Simulation summary

| formula | space group | method | result |
|---|---|---|---|
| Cu2UI8 | C2/m, no. 12 | r2SCAN+rVV10 | electron occupation of the 3d subshell per copper atom 9.7; DOS-weighted average of E − E_VBM over occupied Cu 3d states -1.74 eV; electron occupation of the 6d subshell per uranium atom 2.4; electron occupation of the 5f subshell per uranium atom 2.9; DOS-weighted average of E − E_VBM over occupied U 5f states -0.52 eV; electron occupation of the 5p subshell per iodine atom 5.2 |
| Ba2Au2In | C2/c, no. 15 | r2SCAN | electron occupation of the 5p subshell per indium atom 2.9; band center ε_5p − E_F of occupied In states -1.83 eV |
| MgZn3Al2 | C2/c | r2SCAN | electron occupation of the 3d subshell per zinc atom 10; band center ε_3d − E_F of occupied Zn states -7.79 eV; electron occupation of the 3p subshell per aluminum atom 3.1; band center ε_3p − E_F of occupied Al states -3.91 eV |
| Zr4TiTe8 | C2/m, no. 12 | r2SCAN+rVV10 | electron occupation of the 5p subshell per tellurium atom 4.4; band center ε_5p − E_F of occupied Te states -3.28 eV |
| TmCuAs2 | P4/nmm | r2SCAN | electron occupation of the 5d subshell per thulium atom 2.2; electron occupation of the 3d subshell per copper atom 9.7; band center ε_3d − E_F of occupied Cu states -3.05 eV; electron occupation of the 4s subshell per arsenic atom 1.6; band center ε_4s − E_F of occupied As states -11.16 eV; electron occupation of the 4p subshell per arsenic atom 3.7 |
| La3Ag2Ga3 | Cmcm, no. 63 | r2SCAN | electron occupation of the 4s subshell per gallium atom 1.2; band center ε_4s − E_F of occupied Ga states -6.07 eV; electron occupation of the 4p subshell per gallium atom 2.3; band center ε_4p − E_F of occupied Ga states -1.62 eV |
| La2RhCu3Ge4 | P-4m2, no. 115 | r2SCAN | electron occupation of the 3d subshell per copper atom 9.7; band center ε_3d − E_F of occupied Cu states -3.52 eV; electron occupation of the 4s subshell per germanium atom 1.4; band center ε_4s − E_F of occupied Ge states -8.74 eV; electron occupation of the 4p subshell per germanium atom 3.0; band center ε_4p − E_F of occupied Ge states -3.12 eV |
| Co2MoGa | P4/mmm | r2SCAN | electron occupation of the 4p subshell per gallium atom 2.5; band center ε_4p − E_F of occupied Ga states -4.65 eV |
| In3HfF9 | Cc, no. 9 | r2SCAN | electron occupation of the 5s subshell per indium atom 1.0; DOS-weighted average of E − E_VBM over occupied In 5s states -3.73 eV; electron occupation of the 5p subshell per indium atom 0.8; DOS-weighted average of E − E_VBM over occupied In 5p states -3.69 eV; electron occupation of the 5d subshell per hafnium atom 1.4; DOS-weighted average of E − E_VBM over occupied Hf 5d states -6.07 eV |
| Ba2SrPt | Cmmm, no. 65 | r2SCAN+rVV10 | electron occupation of the 5p subshell per barium atom 6.0; band center ε_5p − E_F of occupied Ba states -14.40 eV; electron occupation of the 5d subshell per platinum atom 9.5; band center ε_5d − E_F of occupied Pt states -3.15 eV |
| KNaYF5 | C2/c | r2SCAN | electron occupation of the 3p subshell per potassium atom 6.0; DOS-weighted average of E − E_VBM over occupied K 3p states -9.39 eV; electron occupation of the 4d subshell per yttrium atom 1.0; DOS-weighted average of E − E_VBM over occupied Y 4d states -1.43 eV; electron occupation of the 2p subshell per fluorine atom 5.7; DOS-weighted average of E − E_VBM over occupied F 2p states -0.73 eV |
| CsRbGa2Br8 | R-3 | r2SCAN+rVV10 | electron occupation of the 4p subshell per gallium atom 1.6; electron occupation of the 4p subshell per bromine atom 5.4; DOS-weighted average of E − E_VBM over occupied Br 4p states -1.06 eV |
| Cs5Rb3F8 | R-3m, no. 166 | r2SCAN | electron occupation of the 5p subshell per cesium atom 5.9; DOS-weighted average of E − E_VBM over occupied Cs 5p states -5.39 eV; electron occupation of the 4p subshell per rubidium atom 6.0; DOS-weighted average of E − E_VBM over occupied Rb 4p states -7.77 eV; electron occupation of the 2p subshell per fluorine atom 5.9; DOS-weighted average of E − E_VBM over occupied F 2p states -0.52 eV |
| apatite-type Sr5(AsO4)3Cl | - | r2SCAN | electron occupation of the 3p subshell per chlorine atom 5.8; DOS-weighted average of E − E_VBM over occupied Cl 3p states -1.59 eV |
| AgCrSe2 | P6_3/mmc, no. 194 | r2SCAN | electron occupation of the 4d subshell per silver atom 9.8; DOS-weighted average of E − E_VBM over occupied Ag 4d states -4.04 eV; electron occupation of the 3d subshell per chromium atom 4.7; DOS-weighted average of E − E_VBM over occupied Cr 3d states -2.34 eV; electron occupation of the 4p subshell per selenium atom 4.7; DOS-weighted average of E − E_VBM over occupied Se 4p states -3.10 eV |
| La2ZnIn2 | C2/m, no. 12 | r2SCAN | electron occupation of the 5d subshell per lanthanum atom 2.2; band center ε_5d − E_F of occupied La states -1.51 eV; electron occupation of the 4f subshell per lanthanum atom 0.1; band center ε_4f − E_F of occupied La states -0.94 eV; electron occupation of the 3d subshell per zinc atom 9.9; band center ε_3d − E_F of occupied Zn states -7.15 eV |
| Sn2GeS4 | P2_1/c, no. 14 | r2SCAN+rVV10 | electron occupation of the 5s subshell per tin atom 1.9; DOS-weighted average of E − E_VBM over occupied Sn 5s states -5.00 eV; electron occupation of the 5p subshell per tin atom 1.6; electron occupation of the 4s subshell per germanium atom 1.2; DOS-weighted average of E − E_VBM over occupied Ge 4s states -10.32 eV; electron occupation of the 4p subshell per germanium atom 2.2 |
| RbKNa2I4 | P2/m, no. 10 | r2SCAN+rVV10 | electron occupation of the 4p subshell per rubidium atom 6.0; DOS-weighted average of E − E_VBM over occupied Rb 4p states -9.47 eV; electron occupation of the 3p subshell per potassium atom 6.0; DOS-weighted average of E − E_VBM over occupied K 3p states -12.49 eV; electron occupation of the 5p subshell per iodine atom 5.7; DOS-weighted average of E − E_VBM over occupied I 5p states -0.73 eV |
| CaPdZn2Ga | Imm2, no. 44 | r2SCAN | electron occupation of the 4p subshell per gallium atom 3.1; band center ε_4p − E_F of occupied Ga states -2.54 eV |
| Pd5Pt6Bi | Immm, no. 71 | r2SCAN | electron occupation of the 4d subshell per palladium atom 9.3; band center ε_4d − E_F of occupied Pd states -2.68 eV; electron occupation of the 5d subshell per platinum atom 9.0; band center ε_5d − E_F of occupied Pt states -2.95 eV; electron occupation of the 6s subshell per bismuth atom 1.7; band center ε_6s − E_F of occupied Bi states -11.51 eV |
| Zr3Mn2In | P4/mmm, no. 123 | r2SCAN | electron occupation of the 5p subshell per indium atom 2.3; band center ε_5p − E_F of occupied In states -2.74 eV |
| MnPd14Zn | Amm2, no. 38 | r2SCAN | electron occupation of the 3d subshell per manganese atom 5.4; band center ε_3d − E_F of occupied Mn states -2.96 eV; electron occupation of the 4d subshell per palladium atom 9.3; band center ε_4d − E_F of occupied Pd states -2.56 eV; electron occupation of the 3d subshell per zinc atom 10; band center ε_3d − E_F of occupied Zn states -7.06 eV |
| AgAu4Ga2 | C2/m, no. 12 | r2SCAN | electron occupation of the 4d subshell per silver atom 9.9; band center ε_4d − E_F of occupied Ag states -4.54 eV; electron occupation of the 5d subshell per gold atom 9.7; band center ε_5d − E_F of occupied Au states -4.69 eV; electron occupation of the 4s subshell per gallium atom 1.3; band center ε_4s − E_F of occupied Ga states -6.83 eV |
| Na3Sm2BiS6 | C2/m, no. 12 | r2SCAN | electron occupation of the 5d subshell per samarium atom 1.8; electron occupation of the 6s subshell per bismuth atom 2.0; DOS-weighted average of E − E_VBM over occupied Bi 6s states -9.38 eV; electron occupation of the 6p subshell per bismuth atom 2.1; electron occupation of the 3p subshell per sulfur atom 4.9; DOS-weighted average of E − E_VBM over occupied S 3p states -1.56 eV |